Computed values

DFT (PBEsol) predicts that Co3NiCu4 [Fmm2] has a volume of the conventional unit cell (Z = 4) of 349.2 Å³.

r²SCAN+rVV10 predicts that LiNO3·3H2O [Cmcm, no. 63] has a volume of the conventional unit cell (56 atoms) of 483.8 Å³.

DFT (PBEsol) predicts that ScCa2TaO6 [Fm-3m, no. 225] has a volume of the conventional unit cell (Z = 4) of 511.3 Å³ and a volume per atom of 12.78 Å³.

r2SCAN meta-GGA gives Zr2Si2AsSe [P4/nmm, no. 129] a volume of the conventional unit cell of 220.4 Å³ and a number of atoms in the cell of 12.

r2SCAN meta-GGA predicts that CoSi [Pnma, no. 62] has a volume of the conventional unit cell (8 atoms) of 91.92 Å³.

DFT (PBEsol) predicts that Ga2NAs [Cm, no. 8] has a volume of the conventional unit cell (24 atoms) of 394.5 Å³.

r2SCAN meta-GGA predicts that B1 LiH has a volume of the conventional unit cell (8 atoms) of 65.47 Å³.

r²SCAN+rVV10 gives Cs2ScSe3 [Cmcm, no. 63] a volume of the conventional unit cell (Z = 4) of 848.9 Å³ and a volume per atom of 35.37 Å³.

r²SCAN+rVV10 gives BaTaVO6 [Pmc21, no. 26] a volume of the conventional unit cell of 232.4 Å³ and a number of formula units Z of 2.

r2SCAN meta-GGA gives SrCd2O3 [Cmcm] a volume of the conventional unit cell (Z = 4) of 403.7 Å³.

HSE06 hybrid DFT predicts that BaCa2SeO6 [R-3, no. 148] has a volume of the conventional unit cell (hexagonal axes) of 424.4 Å³, a number of atoms in the cell of 30 and a volume per atom of 14.15 Å³.

r²SCAN+rVV10 gives Ag4SnSe4 [Cmcm, no. 63] a volume of the conventional unit cell (Z = 4) of 905.4 Å³ and a volume per atom of 25.15 Å³.

DFT (PBEsol) gives Pd2GeSi [P21/m] a volume of the conventional unit cell of 121.7 Å³ and a number of formula units Z of 2.

r2SCAN meta-GGA predicts that In3GaSb4 [Pm, no. 6] has a volume of the conventional unit cell of 268.8 Å³ and a number of atoms in the cell of 8.

B3LYP predicts that VMoO5 [P4/n, no. 85] has a volume of the conventional unit cell (Z = 2) of 215.7 Å³ and a volume per atom of 15.41 Å³.

DFT (PBEsol) predicts that B11 TiAg has a volume of the conventional unit cell of 66.42 Å³ and a number of formula units Z of 2.

TM predicts that Zr4C3P [R-3m, no. 166] has a volume of the conventional unit cell (hexagonal axes) of 340.0 Å³ and a number of formula units Z of 3.

r2SCAN meta-GGA predicts that Sr6LiMgPd6 [C2/m, no. 12] has a volume of the conventional unit cell (Z = 2) of 722.0 Å³ and a volume per atom of 25.78 Å³.

SevenNet-l3i5 (machine-learned potential) predicts that Al4NbC5 [I4/m, no. 87] has a volume of the conventional unit cell (Z = 2) of 203.1 Å³ and a volume per atom of 10.15 Å³.

r²SCAN+rVV10 gives Ga11TiSe30 [P1, no. 1] a volume of the conventional unit cell of 1056 Å³, a number of formula units Z of 1 and a volume per atom of 25.14 Å³.

r2SCAN meta-GGA gives V3N5 [Cmcm, no. 63] a volume of the conventional unit cell (Z = 4) of 335.6 Å³.

PET-OMat-S (machine-learned potential) gives Fe2CoNi [Pmma, no. 51] (remark: doubtful: it relaxed to a cell whose proportions differ from the given one's by over 8%) a volume of the conventional unit cell (16 atoms) of 182.2 Å³.

r2SCAN meta-GGA predicts that CsCl-type MnRh has a volume of the conventional unit cell (2 atoms) of 27.69 Å³ and a volume per atom of 13.85 Å³.

r²SCAN+D3(BJ)-ATM+SOC predicts that In4P2AsSb [R3m, no. 160] has a volume of the conventional unit cell (hexagonal axes) of 679.7 Å³ and a number of atoms in the cell of 24.

DFT (PBEsol) predicts that La4Y4Bi3Sb [I4mm, no. 107] has a volume of the conventional unit cell (24 atoms) of 745.6 Å³.

HSE06+D3 predicts that AlAsO3 [R-3, no. 148] has a volume of the conventional unit cell (hexagonal axes, 30 atoms) of 359.7 Å³.

DFT (PBEsol) predicts that MnFeGe [P63/mmc, no. 194] has a volume of the conventional unit cell of 70.09 Å³ and a number of formula units Z of 2.

PET-OMat-S (machine-learned potential) predicts that Pd3Co7 [C2/m, no. 12] has a volume of the conventional unit cell (Z = 2) of 247.0 Å³ and a volume per atom of 12.35 Å³.

optPBE-vdW predicts that CaNiZn4 [P-6m2, no. 187] has a volume of the conventional unit cell (Z = 1) of 102.3 Å³.

PET-MAD-S 1.6 (machine-learned potential) predicts that SrMoS3 [Pm-3m] has a volume of the conventional unit cell of 106.5 Å³ and a number of formula units Z of 1.

r²SCAN+rVV10 gives BaBr3 [P21/m, no. 11] a volume of the conventional unit cell (8 atoms) of 261.7 Å³.

GFN1-xTB (tight binding) gives GaN [P-6m2, no. 187] a volume of the conventional unit cell of 23.37 Å³ and a number of atoms in the cell of 2.